DFT results

[r²SCAN] triclinic Ba₄VN₄ [#2]: ⟨V_Bader⟩(Ba) = 30.5 Å^3, ⟨V_Bader⟩(V) = 8.1 Å^3, ⟨V_Bader⟩(N) = 18.8 Å^3
[r²SCAN] orthorhombic ScRu₂SiC [#63]: ⟨V_Bader⟩(Sc) = 10.8 Å^3, ⟨V_Bader⟩(Ru) = 17.4 Å^3, ⟨V_Bader⟩(Si) = 12.5 Å^3, ⟨V_Bader⟩(C) = 12.6 Å^3
[r²SCAN+rVV10] NaAgBiBr5 [C2/c]: ⟨V_Bader⟩(Na) = 10.3 Å^3, ⟨V_Bader⟩(Ag) = 23.4 Å^3, ⟨V_Bader⟩(Bi) = 22.1 Å^3, ⟨V_Bader⟩(Br) = 38.6 Å^3
[r²SCAN] orthorhombic Cs₂HgPb [#63]: ⟨V_Bader⟩(Cs) = 46.3 Å^3, ⟨V_Bader⟩(Hg) = 43.6 Å^3, ⟨V_Bader⟩(Pb) = 56.1 Å^3
[r²SCAN+rVV10] monoclinic Tl₃In₂Br₆ [#12]: ⟨V_Bader⟩(Tl) = 32.9 Å^3, ⟨V_Bader⟩(In) = 23.0 Å^3, ⟨V_Bader⟩(Br) = 35.4 Å^3
[r²SCAN] orthorhombic Sr₃In₂Si₂ [#71]: ⟨V_Bader⟩(Sr) = 22.1 Å^3, ⟨V_Bader⟩(In) = 32.5 Å^3, ⟨V_Bader⟩(Si) = 40.0 Å^3
[r²SCAN] rhombohedral Ba₆IrPt₂ [#148]: ⟨V_Bader⟩(Ba) = 43.9 Å^3, ⟨V_Bader⟩(Ir) = 45.9 Å^3, ⟨V_Bader⟩(Pt) = 43.7 Å^3
[r²SCAN+rVV10] monoclinic Zr₂Se₃S₃ [#6]: ⟨V_Bader⟩(Zr) = 12.7 Å^3, ⟨V_Bader⟩(Se) = 26.6 Å^3, ⟨V_Bader⟩(S) = 26.0 Å^3
[r²SCAN] orthorhombic Y₃InS₆ [#36]: ⟨V_Bader⟩(Y) = 14.7 Å^3, ⟨V_Bader⟩(In) = 18.8 Å^3, ⟨V_Bader⟩(S) = 28.9 Å^3
[r²SCAN] tetragonal Cu₂AuAsS₄ [#121]: ⟨V_Bader⟩(Cu) = 13.4 Å^3, ⟨V_Bader⟩(Au) = 23.7 Å^3, ⟨V_Bader⟩(As) = 15.7 Å^3, ⟨V_Bader⟩(S) = 22.0 Å^3
[r²SCAN] tetragonal TiTa₅Sn₂ [#115]: ⟨V_Bader⟩(Ti) = 11.4 Å^3, ⟨V_Bader⟩(Ta) = 18.4 Å^3, ⟨V_Bader⟩(Sn) = 22.2 Å^3
[r²SCAN] cubic CoNi₃Si₈ [#221]: ⟨V_Bader⟩(Co) = 13.1 Å^3, ⟨V_Bader⟩(Ni) = 13.4 Å^3, ⟨V_Bader⟩(Si) = 12.5 Å^3
[r²SCAN+rVV10] orthorhombic KSrAs [#62]: ⟨V_Bader⟩(K) = 23.9 Å^3, ⟨V_Bader⟩(Sr) = 22.7 Å^3, ⟨V_Bader⟩(As) = 53.5 Å^3
[r²SCAN+U] CoMn2Fe3(PO4)6 [P1]: ⟨V_Bader⟩(Co) = 7.8 Å^3, ⟨V_Bader⟩(Mn) = 9.2 Å^3, ⟨V_Bader⟩(Fe) = 7.6 Å^3, ⟨V_Bader⟩(P) = 2.8 Å^3, ⟨V_Bader⟩(O) = 14.9 Å^3
[r²SCAN+rVV10] C14H16N2O6 [P21/c]: ⟨V_Bader⟩(C) = 8.3 Å^3, ⟨V_Bader⟩(H) = 5.6 Å^3, ⟨V_Bader⟩(O) = 16.7 Å^3, ⟨V_Bader⟩(N) = 13.6 Å^3
[r²SCAN] hexagonal CaMg₁₄Zr [#187]: ⟨V_Bader⟩(Ca) = 16.1 Å^3, ⟨V_Bader⟩(Mg) = 19.8 Å^3, ⟨V_Bader⟩(Zr) = 83.4 Å^3
[r²SCAN] tetragonal MgPd₁₄Pt [#123]: ⟨V_Bader⟩(Mg) = 5.3 Å^3, ⟨V_Bader⟩(Pd) = 15.6 Å^3, ⟨V_Bader⟩(Pt) = 16.9 Å^3
[r²SCAN] V6RhAs [Pm-3]: ⟨V_Bader⟩(V) = 11.2 Å^3, ⟨V_Bader⟩(Rh) = 20.2 Å^3, ⟨V_Bader⟩(As) = 18.9 Å^3
[r²SCAN+rVV10] Er2YbSe4 [Pnma]: ⟨V_Bader⟩(Er) = 15.5 Å^3, ⟨V_Bader⟩(Yb) = 16.7 Å^3, ⟨V_Bader⟩(Se) = 32.5 Å^3
[r²SCAN] Ca2Au2Ga [Immm]: ⟨V_Bader⟩(Ca) = 14.5 Å^3, ⟨V_Bader⟩(Au) = 30.9 Å^3, ⟨V_Bader⟩(Ga) = 24.7 Å^3
[r²SCAN] trigonal CsCd₂F₆ [#162]: ⟨V_Bader⟩(Cs) = 38.4 Å^3, ⟨V_Bader⟩(Cd) = 14.0 Å^3, ⟨V_Bader⟩(F) = 17.4 Å^3
[r²SCAN+rVV10] La3SbAs [Pnma]: ⟨V_Bader⟩(La) = 27.3 Å^3, ⟨V_Bader⟩(Sb) = 42.3 Å^3, ⟨V_Bader⟩(As) = 34.9 Å^3
[r²SCAN+rVV10] hexagonal EuIn₂As₂ [#194]: ⟨V_Bader⟩(Eu) = 20.7 Å^3, ⟨V_Bader⟩(In) = 26.4 Å^3, ⟨V_Bader⟩(As) = 31.6 Å^3
[r²SCAN] Ba3Sr2Al5Sn [P-6m2]: ⟨V_Bader⟩(Ba) = 31.6 Å^3, ⟨V_Bader⟩(Sr) = 21.6 Å^3, ⟨V_Bader⟩(Al) = 29.0 Å^3, ⟨V_Bader⟩(Sn) = 59.4 Å^3